Ba4InP4 [P42/nmc] by r²SCAN+rVV10 → density of states at the Fermi energy 0.87 per eV per atom
intermetallic BaCaAu$_{2}$ [P6$_{3}$/mmc, no. 194] by r2SCAN → density of states at the Fermi energy 0.40 per eV per atom
La4Cd2TlIn [R-3m] by r2SCAN → density of states at the Fermi energy 0.52 per eV per atom
intermetallic Pt$_{5}$Zn$_{4}$Ga [P4/mmm, no. 123] by r2SCAN → density of states at the Fermi energy 0.21 per eV per atom